With GFN1-xTB (tight binding), we obtain for trigonal carborundum (space group P3m1, #156) (remark: doubtful: it relaxed to a cell whose proportions differ from the given one's by over 8%) a volume of the unit cell of 71.38 Å³, a number of atoms in the cell of 6 and a volume per atom of 11.90 Å³.
With PBEsol, we obtain for tetragonal Cd₂ZnTe₃ (space group I4̄m2, #119) a cell volume V (Z = 2) of 380.9 Å³.
Calculations on triclinic BaAg₂RuCl₈ (space group P1̄, #2) with r2SCAN+rVV10 yield a volume of the conventional unit cell of 287.9 Å³, a number of atoms in the cell of 12 and a volume per atom of 23.99 Å³.
Calculations on hexagonal BaPdO₃ (space group P6₃mc, #186) with WC yield a unit-cell volume of 147.4 Å³ and a number of atoms in the cell of 10.
Calculations on orthorhombic NbRu₆Si₅ (space group Cmmm, #65) with r2SCAN yield a unit-cell volume (Z = 2) of 312.0 Å³.
With r2SCAN, we obtain for Ba5SrCa2 (space group Pmc21) a unit cell volume (16 atoms) of 938.7 Å³.
Calculations on hexagonal cupric selenide (space group P6₃/mmc, #194) with HSE06+D3 yield a cell volume V of 155.0 Å³, a number of atoms in the cell of 8 and a volume per atom of 19.38 Å³.
Calculations on scheelite-type SrMoO4 (space group I41/a) with r2SCAN+D3 yield a volume of the conventional unit cell (24 atoms) of 346.3 Å³.
With r2SCAN+D3, we obtain for monoclinic Hg₃Se₂Br₂ (space group C2/m, #12) a unit-cell volume of 1631 Å³ and a number of formula units Z of 8.
With PBE+D3(BJ), we obtain for hexagonal WTiS₂Te₂ (space group P6̄m2, #187) a unit cell volume of 123.5 Å³ and a number of formula units Z of 1.
Calculations on orthorhombic Tb₃Ni₈B₆ (space group Fmmm, #69) with PBE yield a cell volume V (Z = 4) of 763.0 Å³.
With r2SCAN+rVV10, we obtain for CdSi4P4Te (space group P21/m) a cell volume V of 960.4 Å³ and a number of atoms in the cell of 40.
With LDA+U, we obtain for LuInV2O8 (space group I-4m2) a unit cell volume (Z = 2) of 289.0 Å³ and a volume per atom of 12.04 Å³.
With r2SCAN+rVV10, we obtain for trigonal TiVAt₆ (space group P3̄1m, #162) a unit cell volume of 305.3 Å³ and a number of formula units Z of 1.
Calculations on rhombohedral CdGa₄Sb₄Se (space group R3m, #160) with r2SCAN+rVV10 yield a unit cell volume (hexagonal axes) of 853.5 Å³ and a number of atoms in the cell of 30.
Calculations on trigonal CdZn₅STe₅ (space group P3m1, #156) with PBEsol yield a volume of the conventional unit cell of 328.6 Å³, a number of formula units Z of 1 and a volume per atom of 27.38 Å³.